{"compound": "Al4 Cu1 Ga1 Se8", "space_group": "P-42m", "system": "(103) facet, terminated by 2 Se, with 2 Al beneath, from the bulk band edges", "method": "r²SCAN", "VBM depth below vacuum [eV]": 5.59}
{"compound": "LaYS3", "space_group": "P21/m", "system": "(10-1) surface, ending in S (out of LaS) over S, Y, La (out of LaS) and S, from the bulk band edges", "method": "r²SCAN", "VBM depth below vacuum [eV]": 6.13}
{"compound": "S4 Se2 Sn2 Zr1", "space_group": "C2/m", "system": "two-dimensional structure, 1 layer", "method": "BEEF-vdW", "VBM depth below vacuum [eV]": 6.59}
{"compound": "Al3 As2 P1", "space_group": "I-4m2", "system": "(100) facet, 4.0 Å film", "method": "HSE06", "VBM depth below vacuum [eV]": 6.20}
{"compound": "dioxomolybdenum(VI) nitrate (MoO2(NO3)2)", "space_group": "P21/c", "system": "(10-1) facet, terminated by a half layer of O, with N, 2 O, O, Mo, O, a half layer of O and 2 O beneath, from the bulk band edges", "method": "r2SCAN+rVV10", "VBM depth below vacuum [eV]": 8.58}
{"compound": "brownmillerite-type Ca2FeGaO5", "system": "(100) facet, terminated by 2 O, with O beneath, from the bulk band edges", "method": "r2SCAN+U", "VBM depth below vacuum [eV]": 5.58}
{"compound": "Cr1 O6 Y2", "space_group": "C2/c", "system": "(110) facet, terminated by O (out of 4 O), with O, Cr, O, 3 O (out of 4 O) and Y beneath, from the bulk band edges", "method": "HSE06", "VBM depth below vacuum [eV]": 8.86}
{"compound": "C21H13CdNO4", "space_group": "P-1", "system": "(100) surface, ending in H (out of C2H) over 2 C (out of C2H) and C2OH, from the bulk band edges", "method": "HSE06", "VBM depth below vacuum [eV]": 6.58}
{"compound": "BeZnSi2As4", "space_group": "I-4", "system": "(001) surface, ending in half a plane of As over ZnSi, from the bulk band edges", "method": "r²SCAN", "VBM depth below vacuum [eV]": 5.46}
{"compound": "Cl1 Cu1 Se2", "space_group": "P21/c", "system": "two-dimensional structure, 3 layers", "method": "rVV10", "VBM depth below vacuum [eV]": 5.69}
{"compound": "Cu2CdSiSe4", "space_group": "I-42m", "system": "(103) surface, ending in Cu over Se, from the bulk band edges", "method": "r²SCAN", "VBM depth below vacuum [eV]": 5.07}
{"compound": "K2VO2F3", "space_group": "Pnma", "system": "(100) surface, ending in 2 O over K, F, V and KF, from the bulk band edges", "method": "HSE06", "VBM depth below vacuum [eV]": 7.64}
{"compound": "rock-salt CaS", "space_group": "Fm-3m", "system": "(110) surface, ending in half a plane of CaS over CaS, from the bulk band edges", "method": "HSE06", "VBM depth below vacuum [eV]": 5.45}
{"compound": "As1 Sb1 Se3", "space_group": "P21/c", "system": "(010) facet", "method": "r²SCAN", "VBM depth below vacuum [eV]": 5.60}
{"compound": "Au1 O1 Rb1", "space_group": "I4/mmm", "system": "(001) facet, Au1 O1 Rb1-terminated, with Au1 O1 Rb1 beneath, from the bulk band edges", "method": "HSE06", "VBM depth below vacuum [eV]": 4.62}
{"compound": "La4 Li1 Ni1 O8", "space_group": "Cmmm", "system": "(131) facet, terminated by a half layer of O, with 2 La beneath, from the bulk band edges", "method": "HSE06", "VBM depth below vacuum [eV]": 6.33}